Simulation summary

According to HSE06, Ca<sub>3</sub>SiO (Imma) (uniaxial [010] strain of -1%) has a longest Si–X distance (X = first-shell neighbor) of 3.602 Å and a mean strain normal to the load axis of 0.184 %.